| formula | symmetry | method | result |
|---|---|---|---|
| Ti-Nb-Ir compound TiNb₂Ir | No. 131 | DFT (r2SCAN) | Nb–Nb nearest-neighbor distance 2.54 Å; Ti–Ti nearest-neighbor distance 2.56 Å; dNN(Nb–Ir) 2.85 Å |
| Sc2NbFe9 | R-3m | DFT (r2SCAN) | Fe–Fe nearest-neighbor distance 2.43 Å; dNN(Nb–Fe) 2.83 Å; dNN(Sc–Fe) 2.83 Å |
| Ta-Nb-W compound Ta₂Nb₃W₃ | No. 71 | DFT (r2SCAN) | dNN(Ta–W) 2.74 Å; dNN(Nb–W) 2.75 Å |
| Mg₂IrP (magnesium iridium phosphide) | No. 38 | DFT (r2SCAN) | dNN(Ir–P) 2.25 Å; dNN(Mg–P) 2.67 Å |
| NbMoAs₄ (niobium molybdenum arsenide) | No. 8 | DFT (r2SCAN) | As–As nearest-neighbor distance 2.47 Å; dNN(Mo–As) 2.59 Å; dNN(Nb–As) 2.66 Å |
| Ca₁₃Sc₆F₄₃ (calcium scandium fluoride) | No. 146 | DFT (r2SCAN) | dNN(Sc–F) 2.08 Å; dNN(Ca–F) 2.29 Å |
| Ti₈Ga₄CN₃ | No. 164 | DFT (r2SCAN) | dNN(Ti–N) 2.08 Å; dNN(Ti–C) 2.09 Å; dNN(Ti–Ga) 2.77 Å |
| Ca₆AuN₃ (calcium gold nitride) | No. 11 | DFT (r2SCAN) | dNN(Ca–N) 2.34 Å; dNN(Ca–Au) 3.09 Å |
| Ce-Pd-Ga compound Ce₂PdGa₁₂ | No. 125 | DFT (r2SCAN) | Ga–Ga nearest-neighbor distance 2.45 Å; dNN(Pd–Ga) 2.55 Å; dNN(Ce–Ga) 3.20 Å |
| Sr₂Ru₂As₂N | No. 12 | DFT (r2SCAN) | dNN(Ru–N) 1.88 Å; dNN(Ru–As) 2.44 Å; dNN(Sr–N) 2.76 Å |
| Na₄OBr₂ | No. 139 | DFT (r2SCAN) | dNN(Na–O) 2.24 Å; dNN(Na–Br) 2.93 Å |
| Sc₆PdP₂S₃ | No. 12 | DFT (r2SCAN) | dNN(Sc–S) 2.58 Å; dNN(Sc–P) 2.61 Å; dNN(Sc–Pd) 2.68 Å |